Crystal & Space group & System & Functional & Remark & Result \\
\hline
Fe$_{5}$O$_{13}$P$_{3}$ & No. 11 & - & r2SCAN+U & - & bulk elastic modulus 91 GPa \\
DyNiP & P63/mmc & - & r2SCAN & - & bare Drude plasma energy 3.57 eV; smallest principal Drude plasma energy ħω_p 3.00 eV; lowest plasmon energy 17.20 eV; LSPR quality factor −ε′/ε″ (λ = 633 nm) 0.11; solar absorptance α$_{s}$ (opaque) 54 %; daylight transmittance of a 10 nm film 43 % \\
GePb$_{3}$S$_{4}$ & No. 38 & - & MACE-MPA-0 (machine-learned potential) & - & minimum optical phonon frequency ω$_{min}$ at the Γ point (imaginary modes negative) -106.1 cm^-1 \\
Ba2La4As3N2 & I4/mmm & - & r2SCAN+rVV10 & - & bulk elastic modulus 60 GPa \\
GeLa$_{2}$Ru$_{2}$Si & No. 99 & at 4 GPa & r2SCAN & - & minimum optical phonon frequency ω$_{min}$ at the Γ point (imaginary modes negative) 99.43 cm^-1 \\
Na2SiN2 & Pbcn & - & r2SCAN & - & energy separation ΔE to the next valence band 0.00 eV \\
AgCuF$_{6}$Fe & No. 15 & - & r2SCAN+U & - & electric field gradient V$_{zz}$ at Ag 2.59 ×10²¹ V/m²; electric field gradient asymmetry η at the silver nucleus 0.49; electric field gradient V$_{zz}$ at Cu 28.6 ×10²¹ V/m²; electric field gradient asymmetry η at the copper nucleus 0.02; size of the Cu NMR quadrupolar coupling C$_{Q}$ 152 MHz; position of the highest-frequency peak in the copper NQR spectrum 76.0 MHz \\
Bi2PoSe2 & R-3m & - & HSE06+D3 & without spin-orbit coupling & computed E$_{g}$ 0.67 eV \\
MnPtSe$_{4}$ & No. 10 & - & r2SCAN+rVV10 & - & volume scaling exponent of the magnetic moment 0.09; bulk modulus −V(∂P/∂V) 18.2 GPa \\
C15 LuRh$_{2}$(100) & No. 227 & outermost layer half a layer of Rh, subsurface Lu & r2SCAN & - & surface formation energy 2.09 J/m² \\
double perovskite GeLa$_{2}$MgO$_{6}$ & - & antisite germanium on the magnesium sublattice (GeMg) & r2SCAN with HSE06 band edges & - & zero-phonon energy for hole capture at a centre of charge 0 3.92 eV; relaxation energy for hole capture in charge state 0 1.24 eV; ⟨ħω⟩ (h⁺ capture, initial q = 0) 69 meV; lower bound on the Huang–Rhys factor S for hole capture in charge state 0 18.0; classical NMP hole-capture barrier (initial charge state 0) 1.45 eV; PL peak position for radiative hole capture by the 0 charge state 2.68 eV \\
In$_{3}$Rh$_{2}$Sc$_{3}$ & No. 189 & - & LDA & - & electronic DOS in a window of about ±0.4 eV centered on the Fermi energy 0.634 states/eV per atom \\
AlFe$_{7}$ & No. 139 & - & r2SCAN & - & elongation of the Wulff polyhedron 1; ECS flatness 1.04; Wulff-shape surface energy Σγ_hkl A$_{hkl}$/ΣA_hkl 2.423 J/m²; formation energy ΔE$_{f}$ for a 5 nm crystallite 0.124 eV/atom; Wulff shape sphericity Ψ 0.97 \\
AgMoF6 & P-1 & - & r2SCAN+U & - & second-order elastic constant C$_{44}$ 9.7 GPa; second-order elastic constant C$_{55}$ 9.1 GPa; second-order elastic constant C$_{66}$ 5.2 GPa; second-order elastic constant C$_{14}$ -5.0 GPa; second-order elastic constant C$_{15}$ -5.7 GPa; second-order elastic constant C$_{16}$ 1.1 GPa \\
As$_{3}$Cu$_{2}$Mg$_{3}$O$_{12}$ & No. 15 & - & r2SCAN+U & - & energy above the convex hull 0.0 meV per atom; density ρ 4.32 g/cm^3 \\
Pt$_{3}$RhSi$_{4}$ & No. 6 & - & r2SCAN & - & reflectivity at 450 nm 45 %; reflectivity at 550 nm 42 %; reflectivity at 633 nm 42 %; reflectivity at 650 nm 42 % \\
C$_{14}$H$_{12}$BrNO & No. 2 & - & r2SCAN+rVV10 & - & energy above the convex hull 232 meV per atom; E$_{coh}$ per atom 5.07 eV/atom; density ρ 1.71 g/cm^3 \\
AgCa$_{2}$Ge$_{3}$Zn$_{4}$ & No. 115 & - & r2SCAN & - & electron occupation of the 4d subshell per silver atom 9.8; occupied Ag 4d band center relative to the Fermi level -5.24 eV; electron occupation of the 3d subshell per zinc atom 10; occupied Zn 3d band center relative to the Fermi level -7.78 eV; electron occupation of the 4s subshell per germanium atom 1.7; occupied Ge 4s band center relative to the Fermi level -8.85 eV \\
C$_{5}$H$_{5}$CuIN$_{3}$O$_{2}$ & No. 14 & - & r2SCAN+rVV10 & - & CBM effective mass 23.00 m0 \\
AlCu$_{3}$Sr$_{4}$ & No. 25 & - & r2SCAN & - & interband part of Im ε(ω) at a photon energy of 3 eV 4.7; interband part of Im ε(ω) at a photon energy of 5 eV 2.7 \\
LaMg$_{4}$ & No. 87 & - & r2SCAN & - & real part ε$_{1}$ of the complex permittivity for 633 nm light -14; ε$_{2}$ at 633 nm 25 \\
Ge$_{2}$In$_{2}$S$_{3}$ & No. 164 & - & r2SCAN+rVV10 & - & formation enthalpy -0.35 eV/atom \\
Al$_{2}$AsIn$_{2}$PSb$_{2}$ & No. 5 & on the lattice of Ga2Al2PSb2As & PET-OMAD-S (machine-learned potential) & - & minimum optical phonon frequency ω$_{min}$ at the Γ point (imaginary modes negative) 31.46 cm^-1 \\
rhombohedral lanthanum aluminium oxide & - & fluorine–magnesium defect pair (FO–MgAl) & HSE06 & a level of F_O–Mg_Al may be missing & pairing energy for neutral defects (positive means attraction) 5.46 eV \\